{"compound": "HfNiZn5", "space_group": "#123", "method": "r2SCAN", "plasma frequency [eV]": 4.88, "rms Fermi velocity [×10⁵ m/s]": 6.37, "resistivity times mean free path [×10⁻¹⁶ Ω m²]": 13.8, "lowest plasma frequency [eV]": 4.84, "highest plasma frequency [eV]": 4.90, "resistivity times mean free path along best axis [×10⁻¹⁶ Ω m²]": 13.7}
{"compound": "KBa2Fe6As6", "space_group": "#12", "method": "PBE", "lattice constant a [Å]": 16.76, "lattice constant b [Å]": 5.583, "lattice constant c [Å]": 7.088, "β of the conventional cell [°]": 113.2}
{"compound": "MnIrPd6", "space_group": "#225", "method": "r2SCAN + SOC", "orbital moments (spins along c, Pd) [μB]": 0.006, "orbital moments (spins along a, Pd) [μB]": -0.002}
{"compound": "CeZrTaN3", "space_group": "#11", "method": "r2SCAN", "volume [Å³/atom]": 13}
{"compound": "RaEuCl4", "space_group": "#123", "method": "r2SCAN+rVV10", "sizes of spin moments (with spin-orbit coupling, Eu) [μB]": 6.88, "net spin moment (with spin-orbit coupling) [μB per formula unit]": 6.98}
{"compound": "C6H16Cu2N2O12", "space_group": "#2", "method": "HSE06", "computed least direct gap [eV]": 4.43}
{"compound": "PtCu3Ag2", "space_group": "#164", "method": "MACE-MPA-0 (machine-learned potential)", "volume [Å³/atom]": 15}
{"compound": "beryllium sulfide", "space_group": "#164", "method": "HSE06+D3", "lowest optical phonon at the zone centre (negative if imaginary) [cm⁻¹]": 171.8}
{"compound": "BaZn(CO3)F2", "space_group": "#176", "method": "r2SCAN", "highest polar longitudinal frequency [cm-1]": 1541}
{"compound": "MgNi7Sb2", "space_group": "#139", "method": "r2SCAN", "permittivity at 633 nm (ε1)": -12, "permittivity at 633 nm (ε2)": 18}
{"compound": "WVS3Se", "space_group": "#44", "method": "PBEsol+DMFT", "largest lasting moment of a d shell in the paramagnet [μB]": 0.502, "largest instantaneous moment of a d shell [μB]": 1.832}
{"compound": "LiGaSnSe4", "space_group": "#82", "method": "r2SCAN+rVV10", "computed least direct gap with spin-orbit coupling [eV]": 1.99}
{"compound": "Mo0.75W0.25Se2/MoSTe vdW heterojunction", "method": "HSE06 with r2SCAN's spin-orbit shift", "computed lower sheet's gap [eV]": 1.49, "computed upper sheet's gap [eV]": 1.78}
{"compound": "Ti(PO4)F", "space_group": "#15", "system": "holes", "method": "r2SCAN + SOC", "highest power factor over relaxation time (300 K) [×10¹⁰ W/(m K² s)]": 16, "highest power factor over relaxation time (600 K) [×10¹⁰ W/(m K² s)]": 23, "highest power factor over relaxation time (900 K) [×10¹⁰ W/(m K² s)]": 27}
{"compound": "Sr2LaUO6", "space_group": "#14", "method": "HSE06", "computed band gap [eV]": 3.9}
{"compound": "MgGa4O7", "space_group": "#15", "system": "for T = 300 K", "method": "r2SCAN", "lattice thermal conductivity [W/(m K)]": 6.6, "isotopically pure lattice thermal conductivity [W/(m K)]": 6.7, "lattice thermal conductivity in 100 nm grains [W/(m K)]": 4.5, "lattice thermal diffusivity [mm²/s]": 2.7, "isochoric heat capacity [MJ/(m³ K)]": 2.47, "heat capacity weighted anharmonic linewidth percent of frequency": 1.4}